Compound	Symmetry	Case	Functional	Remark	Result
Mg7Pd2Ga2	C2/m	(001) surface	DFT (r2SCAN)	-	E_vac − EF 3.6 eV
Ti2NbFe9	R-3m	-	DFT (r2SCAN)	-	Nb quadrupolar coupling magnitude 68.8 MHz; highest-frequency Nb NQR line 11.5 MHz
knebelite (MnFeSiO4)	-	-	r²SCAN+U	-	silicon electric field gradient (Vzz) 1.36 ×10²¹ V/m²; (Vxx − Vyy)/Vzz at the Si site 0.79
Y2NiN2	I4/mmm	(001) surface, 11.9 Å film	hybrid DFT (HSE06)	doubtful: it includes the strain energy of another functional's geometry	surface energy per unit area 1.6 J/m²
KPrTe4	P4/nbm	-	r²SCAN+rVV10	-	electron DOS mass mde 2.4 mₑ; effective DOS Nc (T = 300 K) 9.5e+19 cm⁻³; CB1–CB2 separation 0.20 eV; hole effective mass mh* 0.39 mₑ; hole density-of-states effective mass 0.77 mₑ; VB effective density of states at 300 K 1.7e+19 cm⁻³
EuSnTeO6	P312	-	DFT (r2SCAN)	-	tellurium electric field gradient (Vzz) 2.93 ×10²¹ V/m²; (Vxx − Vyy)/Vzz at the Te site 0.00; oxygen electric field gradient (Vzz) 10.1 ×10²¹ V/m²; (Vxx − Vyy)/Vzz at the O site 0.77; O quadrupolar coupling magnitude 6.22 MHz; highest-frequency O NQR line 1.71 MHz
interface of Zn0.25Cd0.1875Mg0.5625S with Zn0.9375Mg0.0625S0.5Se0.5, coherently strained to (001)-oriented GaAs	-	-	HSE06+SOC	-	electron barrier from the first layer into the second layer -0.057 eV; hole barrier from the first layer into the second layer -0.844 eV; computed band gap of the first layer 3.565 eV; computed band gap of the second layer 2.664 eV
K2TiGeO5	P4/nmm	-	DFT (r2SCAN)	-	ΔEf -2.4 eV atom⁻¹
MgLa2SiO6	R-3	-	DFT (r2SCAN)	-	ΔEf -3.5 eV atom⁻¹
Ti3NbMn8	P3m1	-	DFT (r2SCAN)	-	plasma energy 1.67 eV; Fermi-surface rms average of vF 1.79 ×10⁵ m/s; λ × ρ0 33.5 ×10⁻¹⁶ Ω m²; smallest principal plasma frequency 1.21 eV; largest principal plasma frequency 2.34 eV; product of bulk resistivity and mean free path (ρ0λ) along the optimal axis 17.9 ×10⁻¹⁶ Ω m²
ScMg2Ag8	C2/m	-	DFT (r2SCAN)	-	L* (CIELAB colour) 86; CIE a* 1; b* 1; colour coordinate C* (CIELAB) 1
Cs4B2S5	Cm	-	r²SCAN+rVV10	-	closest B–S contact distance 1.79 Å; closest Cs–S contact distance 3.29 Å